Computed values

With r2SCAN meta-GGA, we obtain for tetragonal Rb2TlPaF8 (space group I-4m2) a calculated band gap of 3.82 eV. With r2SCAN meta-GGA, we obtain for CaMnAgP (space group P4/nmm) a resistivity × MFP, worst axis of 34.3 ×10⁻¹⁶ Ω m². Calculations on the inner-shell 2p electrons of Si atoms in D03 triiron silicide (reference: silicon, in space group 227) with r2SCAN meta-GGA yield a Fermi-level-referenced binding energy (BE) of 99.31 eV, a core-level shift of 0.52 eV, an initial-state contribution to the binding energy shift of 0.69 eV and a final-state contribution to the CLS of -0.17 eV. With DFT (PBEsol), we obtain for rhombohedral MgCd4S2Se3 (space group R3m) an electron effective mass of 0.10 m_0. With r2SCAN meta-GGA, we obtain for orthorhombic Ti2Cr2CN3 (space group Cmm2) (+1.5% strain applied along the [001] axis) a lattice parameter a of 4.209 Å, a lattice constant b of 4.210 Å, a unit-cell edge length c of 8.504 Å, a ρ_calc of 5.592 g/cm^3, an average nearest-neighbor distance ⟨d_NN⟩ of 2.065 Å and a shortest bond length from Cr to its first coordination sphere of 2.028 Å. Calculations on CoAl2TeO8 (space group Cmmm) with r2SCAN+U yield a stiffness coefficient c44 of 146 GPa, a stiffness coefficient c55 of 153 GPa and a stiffness coefficient c66 of 64.4 GPa. With r2SCAN+rVV10, we obtain for monoclinic CrV2Se2S4 (space group Pc) a ρ_calc of 4.44 g/cm^3. Calculations on CrB-type strontium monogermanide with r2SCAN meta-GGA yield an unsigned quadrupole coupling constant (QCC) of Ge of 60.2 MHz and a highest ν_NQR(Ge) of 9.65 MHz. Calculations on tetragonal ZrCo2Al5 (space group I4/mmm) with r2SCAN meta-GGA (remark: metallic, and in good metals electrons carry most of the heat) yield a Pugh's ratio B/G of 1.33, a longitudinal sound velocity v_L of 7.29 km/s, a transverse sound velocity of 4.47 km/s, a Debye velocity of 4.93 km/s, a T_Debye of 605 K and a minimum lattice thermal conductivity of 1.5 W/(m K). With r2SCAN+rVV10 with HSE06 band edges, we obtain for AlGaN2 (010) [wurtzite (10-10)] with a CoSn2 (110) overlayer (remark: this method failed a lab check: a barrier's change between two metals on one substrate) an electron injection barrier of 2.06 eV and a hole injection barrier of 2.33 eV. With r2SCAN+rVV10, we obtain for hexagonal MoS2 (0001)/NdBO3 (011) a work of separation W_sep of 0.442 J/m², a closest atomic contact across the interface of 3.15 Å and an interfacial dipole of 0.288 eV. With r2SCAN + SOC, we obtain for monoclinic NaSb (space group P21/c) (remark: The undoped crystal's own electrons and holes change the coefficient by 10 μV/K or more up to 10¹⁸ per cm³ at 600 K and up to 10¹⁹ at 900 K, and the second set's often at heavier doping and lower temperature too. Those values, of which some even have their sign reversed, hang on the gap, and on giving electrons and holes the same relaxation time. r2SCAN usually makes a gap too narrow. HSE06 gives these bands a gap of 0.89 eV) an intrinsic conductivity per unit relaxation time (σ/τ) at T = 600 K of 0.0087 ×10¹⁸ per Ω m s and an intrinsic conductivity per unit relaxation time (σ/τ) at T = 900 K of 0.14 ×10¹⁸ per Ω m s.